r²SCAN with spin–orbit coupling gives p-type conduction in SeS (selenium monosulfide) (space group C2) a thermoelectric power (TEP) at 300 K with doping of 1e+18 per cubic centimetre of 548 μV/K, a thermoelectric power (TEP) at 300 K with doping of 1e+19 per cubic centimetre of 352 μV/K, a thermoelectric power (TEP) at 300 K with doping of 1e+20 per cubic centimetre of 168 μV/K and a thermoelectric power (TEP) at 300 K with doping of 1e+21 per cubic centimetre of 54 μV/K.
r²SCAN+rVV10 gives BSF (space group P21/m) an EFG V_zz (B) of -0.58 ×10²¹ V/m², an asymmetry parameter η of the B EFG tensor of 0.54, a size of the B NMR quadrupolar coupling C_Q of 0.571 MHz, a maximum boron nuclear quadrupole resonance (NQR) frequency of 0.299 MHz, an EFG V_zz (S) of -7.00 ×10²¹ V/m² and an asymmetry parameter η of the S EFG tensor of 0.70.
DFT (r2SCAN) gives SrHfP2 (space group R3m) an average net Bader charge per Sr atom of 1.39 e, an average net Bader charge per Hf atom of 1.98 e and an average net Bader charge per P atom of -1.69 e.
DFT-PBEsol gives intermetallic Mn3Pt5 (space group Cmmm) an electrical resistivity along the a axis at 300 K of 12 μΩ·cm, an electrical resistivity along the b axis at 300 K of 9.1 μΩ·cm and a ρ_c(300 K) of 12 μΩ·cm.
r²SCAN with HSE06 band edges gives a substitutional vanadium impurity at the Cu site in BaCu6Ge2S8 (space group Pbcm) (site 8e at 0.05 0.0 0.63) (remark: further charges may be stable) a N_unpaired (q = +2) of 2, a N_unpaired (q = +1) of 3, a N_unpaired (q = -1) of 3, a N_unpaired (q = -2) of 2 and a N_unpaired (q = -3) of 3.
DFT (r2SCAN) gives Ba2Si (dibarium silicide) (space group Pnma) (at 600 K) a lattice thermal conductivity κ_L of an individual 100 nm crystallite along the a axis of 0.48 W/(m·K), an intragranular κ_lat along the b axis (grain size 100 nm) of 0.51 W/(m·K) and a c-axis lattice thermal conductivity of a single 100 nm grain of 0.50 W/(m·K).
DFT (r2SCAN) gives the (131) face of terbium nickel germanide (TbNiGe3) (space group Cmmm) (top layer NiGe3, then 2 Tb) an E_vac − E_F of 4.1 eV.
DFT (r2SCAN) gives BaMgB2O5 (space group P21/c) a B rms displacement from equilibrium along a, ⟨u_a²⟩^(1/2), at 298 K of 0.101 Å, an rms displacement of B along the b axis at 298 K of 0.078 Å, a square root of the c-axis mean-square displacement (MSD) of B at 298 K of 0.077 Å, an O rms displacement from equilibrium along a, ⟨u_a²⟩^(1/2), at 298 K of 0.128 Å, an rms displacement of O along the b axis at 298 K of 0.087 Å and a square root of the c-axis mean-square displacement (MSD) of O at 298 K of 0.091 Å.
DFT (r2SCAN) predicts that ytterbium indium carbide (Yb3InC) (space group Pm-3m) has an ε′(633 nm) of 4.1 and an ε″(633 nm) of 11.
DFT (r2SCAN) predicts that a LuB2/GaN (10-10) Schottky junction has an interfacial energy per unit area (γ_int) of 1.65 J/m^2.
DFT (r2SCAN) predicts that ordered SrAg2In1.5Ga0.5 (space group P-4m2) has a lightness (L*) of 90, an a* coordinate in CIELAB color space of -4, a b* (CIELAB color) of 12 and a C* of 13.
DFT (r2SCAN) gives the (010) surface of Sr3CuIrO6 (space group C2/c) (ending in Sr2O2 over Sr, from the bulk band edges) a conduction band minimum below the vacuum level of 2.1 eV.
DFT (r2SCAN) gives CaSn(CO3)2 (space group Pbca) a volumetric mass density of 3.62 g/cm3, an energy above the convex hull of competing phases of 86 meV atom⁻¹ and an E_coh of 5.66 eV per atom.
hybrid DFT (HSE06) gives yttrium nickel cadmium silicide (YNiCdSi2) (space group I-4m2) a density of states N(E) averaged over approximately E_F ± 0.2 eV of 0.189 states/eV per atom, a VRH shear modulus G of 62.10 GPa, a VRH-averaged elastic modulus E of 157.1 GPa, an elastic constant C11 of 173.0 GPa, an elastic constant C12 of 75.76 GPa and an elastic constant C13 of 76.00 GPa.
hybrid DFT (HSE06) gives Al on Ga's site next to Ca on Ga's site in wurtzite GaN (space group P63mc) (remark: shallow levels aren't counted) a highest charge state in which the defect is stable of 1 e and a most negative thermodynamically stable charge state of -1 e.
DFT-PBEsol predicts that tantalum vanadium molybdenum oxide (TaV2MoO6) (space group R3) (at 5 GPa) (remark: doubtful: it relaxed to a cell whose proportions differ from the given one's by over 8%) has a total magnetic moment per atom of 0.3 Bohr magnetons per atom.
r²SCAN+U predicts that perovskite gadolinium chromite has an O rms displacement from equilibrium along a, ⟨u_a²⟩^(1/2), at 298 K of 0.072 Å, an rms displacement of O along the b axis at 298 K of 0.072 Å and a square root of the c-axis mean-square displacement (MSD) of O at 298 K of 0.071 Å.
DFT (r2SCAN) predicts that manganese rhodium germanide (Mn3Rh4Ge) (space group I4/mmm) has an incompressibility of 185 GPa.
DFT (r2SCAN) gives Mg5In6Al (space group Immm) (remark: metallic, and in good metals electrons carry most of the heat) a bulk modulus divided by modulus of rigidity of 2.71, a longitudinal wave speed c_L of 3.72 km/s, a shear-wave speed c_s of 1.85 km/s, an average sound velocity of 2.08 km/s, a Θ_D of 219 K and a minimum lattice thermal conductivity of 0.52 W/(m·K).
r²SCAN+rVV10 gives cesium cadmium phosphide (CsCd4P3) (space group P4/mmm) a G-modulus of 20.1 GPa, a modulus of elasticity of 50.9 GPa, a Poisson's coefficient ν of 0.27, a volumetric mass density of 5.47 g/cm3, a K of 34.7 GPa and a universal anisotropy index A^U of 0.65.
HSE06 with r²SCAN's spin-orbit shift predicts that the 2D heterostructure Mg(OH)2/MoSSe has a calculated energy gap of MoSSe of 1.94 eV and a calculated energy gap of Mg(OH)2 of 4.69 eV.
DFT (r2SCAN) predicts that lanthanum niobium silicide (La2Nb3Si4) (space group P21/c) has an average Bader volume of La of 20.7 Å³, an average Bader volume of Nb of 17.0 Å³ and an average Bader volume of Si of 20.9 Å³.
rev-vdW-DF2 predicts that TiPt3S3Te4Se (space group Cm) (+0.8% biaxial strain in the (100) plane) has a calculated electronic band gap of 0.0 eV.
r²SCAN+rVV10 and r²SCAN gives In2SeS2 (space group I41md) an electron Fröhlich coupling constant of 0.981, an electron polaron binding energy of 25 meV, a m*_pol (electron) of 0.32 mₑ and a mean polar LO phonon energy of 26 meV.